Simulation summary

compound  symmetry  case  theory  total magnetic moment per cell [μ_B]
KMoPO<sub>5</sub>Cl  P4/nmm  Se<sub>P</sub>, 1 in 4  PBEsol  3